First-principles data

ZrNbFe4 (F-43m) by r²SCAN, quasi-harmonic to first order, at constant pressure, with the electrons' part, if any -> r2SCAN isobaric heat capacity at 300 K 143.4 J/(mol K)
trigonal Te by r²SCAN+rVV10, quasi-harmonic to first order, at constant pressure, with the electrons' part, if any -> r2SCAN isobaric heat capacity at 300 K 24.9 J/(mol K) [experiment: heat capacity 25.72 J/(mol K)]
scheelite-type SmAsO4 by r²SCAN, quasi-harmonic to first order, at constant pressure, with the electrons' part, if any -> r2SCAN isobaric heat capacity at 300 K 111.0 J/(mol K)
rhombohedral ScLuO2 (R-3m, #166) by r²SCAN, quasi-harmonic to first order, at constant pressure, with the electrons' part, if any -> r2SCAN isobaric heat capacity at 300 K 84.4 J/(mol K)